Calculated properties

## In3BP2As2 in R3m
DFT (PBE) results
unit-cell volume (hexagonal axes): 578.9 Å³
number of formula units Z: 3

## CsCl-type NiMn
r2SCAN meta-GGA results
unit-cell volume: 25.10 Å³
number of atoms in the cell: 2

## Sr$_2$PtAgP$_2$ in No. 51
r2SCAN+rVV10 results
unit-cell volume: 268.3 Å³
number of formula units Z: 2

## BiAuS2 in R-3m
r2SCAN+D4 results
unit-cell volume (hexagonal axes): 337.8 Å³
number of formula units Z: 3

## In$_2$Ga$_4$Te$_3$S$_3$ in No. 8
r2SCAN+D3(BJ) results
unit-cell volume (Z = 2): 648.1 Å³
volume per atom: 27.01 Å³

## Ba$_2$PbS$_3$ in No. 164
DFT (PBEsol) results
unit-cell volume: 178.0 Å³
number of formula units Z: 1
volume per atom: 29.67 Å³

## TaCr$_5$N$_6$ in No. 12
MACE-MPA-0 (machine-learned potential) results
unit-cell volume (Z = 2): 210.1 Å³

## HfZrAg in No. 107
DFT-LDA results
unit-cell volume: 117.5 Å³
number of atoms in the cell: 6

## Ag8Cu8Zn8Sn7WSe32 in I-4
r2SCAN+rVV10 results
unit-cell volume: 3089 Å³
number of formula units Z: 2

## La$_5$Rh$_2$Ge$_5$ in No. 12
r2SCAN meta-GGA results
unit-cell volume: 597.6 Å³
number of formula units Z: 2

## LaCo$_2$Cu in No. 166
r2SCAN meta-GGA results
unit-cell volume (hexagonal axes): 219.5 Å³
number of atoms in the cell: 12
volume per atom: 18.29 Å³

## In$_2$Ga$_2$PSbAs$_2$ in No. 6
HSE03+SOC results
unit-cell volume: 211.9 Å³
number of formula units Z: 1

## C$_2$H$_{18}$CdN$_2$O$_{12}$S$_2$ in No. 2
rVV10 results
unit-cell volume (37 atoms): 335.1 Å³

## ZnGeP$_2$ in No. 33
MACE-MPA-0 (machine-learned potential) results
unit-cell volume (Z = 4): 330.5 Å³

## GeHf$_3$O$_8$ in No. 10
DFT (PBEsol) results
unit-cell volume (12 atoms): 139.5 Å³

## InAlO3 in R-3
r2SCAN meta-GGA results
unit-cell volume (hexagonal axes, Z = 6): 314.7 Å³
volume per atom: 10.49 Å³

## LiBe$_{11}$NbO$_{13}$ in No. 156
r2SCAN meta-GGA results
unit-cell volume: 189.8 Å³
number of formula units Z: 1

## Li$_5$NI$_2$ in No. 71
PBEsol+D3(BJ) results
unit-cell volume (16 atoms): 304.2 Å³
volume per atom: 19.02 Å³

## PbMgS$_2$ in No. 166
MACE-MPA-0 (machine-learned potential) results
unit-cell volume (hexagonal axes, 12 atoms): 268.2 Å³
volume per atom: 22.35 Å³

## Ag$_2$Ni$_3$(HPO$_4$)(PO$_4$)$_2$ in No. 46
r2SCAN+U results
unit-cell volume (84 atoms): 914.8 Å³
volume per atom: 10.89 Å³

## MgSnSb$_2$ in No. 160
LDA+SOC results
unit-cell volume (hexagonal axes, Z = 3): 402.5 Å³
volume per atom: 33.54 Å³

## LaB$_4$ in No. 127
DFT (PBEsol) results
unit-cell volume (Z = 4): 219.2 Å³

## ThCo$_2$Si in No. 63
vdW-DF-cx results
unit-cell volume: 254.7 Å³
number of formula units Z: 4

## Pt$_2$Cu$_7$ in No. 71
r2SCAN meta-GGA results
unit-cell volume (Z = 2): 224.3 Å³

## SnS$_2$ in No. 122
MACE-MPA-0+D3(BJ) (machine-learned potential) results
unit-cell volume (Z = 4): 314.2 Å³

## Ga$_2$NP in No. 156
revTPSS results
unit-cell volume: 62.72 Å³
number of atoms in the cell: 4

## RuAl$_7$ in No. 123
DFT (PBEsol) results
unit-cell volume: 121.1 Å³
number of formula units Z: 1

## BaMg$_2$S$_3$ in No. 71
HSE06 hybrid DFT results
unit-cell volume (Z = 2): 276.4 Å³
volume per atom: 23.03 Å³

## Sc$_6$PSe$_3$S$_2$ in No. 12
r2SCAN meta-GGA results
unit-cell volume: 462.2 Å³
number of formula units Z: 2

## Pb$_2$Bi$_2$Te$_5$ in No. 164
vdW-DF3-opt2 results
unit-cell volume (9 atoms): 315.4 Å³
volume per atom: 35.05 Å³

## PbIBr in Pnma
r2SCAN+rVV10 results
unit-cell volume: 392.8 Å³
number of atoms in the cell: 12

## ordered AlP$_{0.6}$As$_{0.4}$ in No. 44
r2SCAN meta-GGA results
unit-cell volume: 428.9 Å³
number of atoms in the cell: 20